First-principles data

formula & space group & system & method & remark & result & lab value \\
\hline
(110)-oriented MgBeS$_2$ surface & #122 & top layer S, then MgBe, from the bulk band edges & r2SCAN meta-GGA & - & E$_{vac}$ − E$_{VBM}$ 6.54 eV & - \\
AuGaSe$_2$ & #9 & - & r2SCAN+rVV10 & - & normalized first moment of the occupied Se 4p projected density of states about the VBM -3.31 eV & - \\
Li$_2$RuNbO$_6$ & #7 & - & r2SCAN meta-GGA & - & V/N 10.1 Å³/atom & - \\
KRuHCl6 & P-1 & - & r2SCAN+rVV10 & - & effective mass of holes at 11° to the b-axis 5.4 m_e; hole effective mass m$_h$* at 19° to the [111] axis 12 m_e & - \\
Ca$_4$TaSbN$_6$ & #5 & - & EV93 & - & average ε$_∞$ 5.660; orientationally averaged refractive index in the long-wavelength limit 2.379 & - \\
layered perovskite K$_2$MgF$_4$ & - & - & r2SCAN meta-GGA & - & ρ 2.88 g cm⁻³; signed distance to the hull of all other phases (positive above) -3 meV atom⁻¹; energy of cohesion 4.39 eV per atom & density 2.88 g/cm³ (pycnometry) \\
tin dioxide & #87 & - & r2SCAN meta-GGA & - & E$_{hull}$ 107 meV atom⁻¹; energy of cohesion 4.74 eV per atom; ρ 5.53 g cm⁻³; formation energy with SOC -1.754 eV per atom & SnO2 (phase not stated): density 6950 kg/m³, or 6.95 g/cm³ (tetragonal); SnO2 (rutile, P42/mnm): formation enthalpy -138.8 kcal/mol, or -2.006 eV/atom; SnO2 (tetragonal, P42/mnm): cohesive energy 1370 kJ/mol (atomization energy at 0 K) \\
InSbSe$_2$ & #166 & - & HSE06 hybrid DFT & - & calculated E$_g$^SOC 0.00 eV & - \\
indium gallium zinc oxide & #160 & lead substituting for gallium (Pb$_{\mathrm{Ga}}$) & DD-RSH-CAM & further charges may be stable & free-to-bound emission linewidth at 300 K (hole capture in charge state 0) 0.68 eV & - \\
Li$_3$ErBi$_2$ & #164 & - & PET-OMat-S (machine-learned potential) & - & enthalpy of formation -0.63 eV per atom & - \\
Ca$_2$Au$_7$Ge & #115 & - & r2SCAN meta-GGA & - & hyperbolic window width 0.00 eV; mean interband ε″ (800–2500 nm) 47 & - \\
Ni$_2$FeTe$_3$ & #11 & - & r2SCAN+rVV10 & - & Ni 3d PDOS at E$_F$ (states/eV/Ni atom) 0.61; Fe 3d PDOS at E$_F$ (states/eV/Fe atom) 0.60; Te 5s PDOS at E$_F$ (states/eV/Te atom) 0.011; Te 5p PDOS at E$_F$ (states/eV/Te atom) 0.43 & - \\
Pt$_9$Al & #189 & - & DFT (PBEsol) & - & V/N 14.9 Å³/atom & - \\
clinopyroxene zinc metasilicate & #15 & small electron polaron & r2SCAN meta-GGA & no self-trapped carrier was found & E$_{trap}$ 0.00 eV & - \\
LaIr2Ga2 & P4/nmm & - & r2SCAN meta-GGA & - & interband part of Im ε(ω) at a photon energy of 0.5 eV 44; interband part of Im ε(ω) at a photon energy of 0.75 eV 38; interband part of Im ε(ω) at a photon energy of 1 eV 23; interband part of Im ε(ω) at a photon energy of 1.25 eV 22; interband part of Im ε(ω) at a photon energy of 1.5 eV 29; interband part of Im ε(ω) at a photon energy of 2 eV 22 & - \\
ThCr2Si2-type BaRu2As2 & I4/mmm & (101) surface, 11.8 Å film & DFT (PBEsol) & - & electron work function 4.27 eV & - \\